| compound | symmetry | theory | remark | result |
|---|---|---|---|---|
| Cl2 Cr1 O2 Sr2 | I4/mmm, tetragonal | r2SCAN+rVV10 | not the ground state | volume of the unit cell 250.6 Å³; number of formula units Z 2; volume per atom 17.90 Å³ |
| Al1 In1 N4 Sc2 | P2/m, monoclinic | r2SCAN meta-GGA | - | volume of the unit cell 88.19 Å³; number of formula units Z 1 |
| Ba1 Cl6 Na2 Sn1 | R3, rhombohedral | r2SCAN+rVV10 | - | volume of the unit cell (hexagonal axes, 30 atoms) 838.6 Å³ |
| CuCo2S3 | Cc | r2SCAN meta-GGA | - | volume of the unit cell (Z = 4) 426.7 Å³ |
| ordered NiGe$_{0.125}$Si$_{0.875}$ | Cm, monoclinic | DFT (PBEsol) | - | volume of the unit cell (32 atoms) 383.1 Å³ |
| Al1 Fe2 Zr1 | Fm$\bar{3}$m, cubic | DFT (PBE) | - | volume of the unit cell (16 atoms) 221.6 Å³; volume per atom 13.85 Å³ |
| Cl3 Fr1 In1 Tl1 | Cmmm, orthorhombic | r2SCAN meta-GGA | - | volume of the unit cell 907.3 Å³; number of formula units Z 4 |
| CaHOF | Pmn21 | HSE06 hybrid DFT | - | volume of the unit cell 98.37 Å³; number of formula units Z 2 |
| NaPd3H6 | Cmmm | r2SCAN meta-GGA | - | volume of the unit cell 176.4 Å³; number of atoms in the cell 20 |
| Ca1 Ir1 Si3 | I4mm, tetragonal | r2SCAN meta-GGA | - | volume of the unit cell 173.0 Å³; number of atoms in the cell 10 |
| Cu4 P3 Se4 | P$\bar{1}$, triclinic | PET-OMAD-S (machine-learned potential) | - | volume of the unit cell (22 atoms) 424.1 Å³ |
| C2 Nb1 Ti1 | P4/mmm, tetragonal | r2SCAN meta-GGA | - | volume of the unit cell 42.93 Å³; number of atoms in the cell 4 |
| Au1 Cu1 In8 Ni2 | P422, tetragonal | r2SCAN+rVV10 | - | volume of the unit cell (Z = 1) 230.5 Å³ |
| Al1 Nb1 Ta1 W5 | Pm, monoclinic | MACE-MPA-0 (machine-learned potential) | - | volume of the unit cell (8 atoms) 130.4 Å³ |
| Ir1 Sn2 | Im$\bar{3}$m, cubic | r2SCAN meta-GGA | - | volume of the unit cell (Z = 14) 859.3 Å³; volume per atom 20.46 Å³ |
| AuNi2SbO4 | P2/m | MACE-MPA-0 (machine-learned potential) | - | volume of the unit cell (Z = 1) 114.2 Å³; volume per atom 14.27 Å³ |